Calculated properties

Q: What does HSE06 give for BaTcO3 (Pm-3m, no. 221)?
A: The volume per atom is 13.0 Å3/atom.

Task: estimate the r2SCAN result for Sr2LaSiCl3 (P4/mmm).
Answer: volume per atom 31.9 Å3/atom

Task: estimate the LDA result for cesium hexaiodostannate double perovskite(111) surface (13.9 Å thin film).
Answer: surface formation energy 0.12 J/m2

Task: estimate the rev-vdW-DF2 result for LiIO4 (lithium periodate) (P2_1/c, no. 14).
Answer: heat of formation -0.76 eV atom⁻¹